Simulation summary

Formula, Symmetry, Theory, Result
tetragonal ordered Cd₀.₆Hg₀.₄S₀.₈Se₀.₂, I4̄m2, DFT (PBEsol), conventional cell volume (20 atoms) 515.0 Å³
Tl4PbO3, R3m, r2SCAN meta-GGA, volume of the conventional unit cell (hexagonal axes) 563.0 Å³; number of formula units Z 3; volume per atom 23.46 Å³